Compound, Space group, Functional, Result
NaCrCO7S, No. 4, r2SCAN+U, EFG Vzz (Na) 1.26 ×10²¹ V/m²; asymmetry parameter η of the Na EFG tensor 0.89; Na NQCC (absolute value) 3.16 MHz; highest zero-field quadrupole resonance frequency of the Na nuclei 1.78 MHz; EFG Vzz (Cr) -2.75 ×10²¹ V/m²; asymmetry parameter η of the Cr EFG tensor 0.50
HgLiSBr, No. 51, r2SCAN+rVV10, EFG Vzz (Li) 0.062 ×10²¹ V/m²; asymmetry parameter η of the Li EFG tensor 0.57; Li NQCC (absolute value) 0.060 MHz; highest zero-field quadrupole resonance frequency of the Li nuclei 0.031 MHz; EFG Vzz (S) -14.5 ×10²¹ V/m²; asymmetry parameter η of the S EFG tensor 0.37
In2Se (indium(I) selenide), No. 164, r2SCAN+rVV10, EFG Vzz (In) -3.74 ×10²¹ V/m²; asymmetry parameter η of the In EFG tensor 0.00; In NQCC (absolute value) 69.8 MHz; highest zero-field quadrupole resonance frequency of the In nuclei 11.6 MHz; EFG Vzz (Se) 2.23 ×10²¹ V/m²; asymmetry parameter η of the Se EFG tensor 0.00
K2CdSbS4H, No. 2, r2SCAN+rVV10, EFG Vzz (H) 2.19 ×10²¹ V/m²; asymmetry parameter η of the H EFG tensor 0.04; H NQCC (absolute value) 0.151 MHz; highest zero-field quadrupole resonance frequency of the H nuclei 0.115 MHz